Calculated properties

| crystal | symmetry | functional | result |
|---|---|---|---|
| trigonal InGa5PAs5 | P3m1, no. 156 | DFT-r2SCAN | conventional cell volume (12 atoms) 278.8 Å³; volume per atom 23.24 Å³ |
| HfZrTa2Si4 | Pm | PET-OMat-S (machine-learned potential) | unit-cell volume (8 atoms) 130.8 Å³ |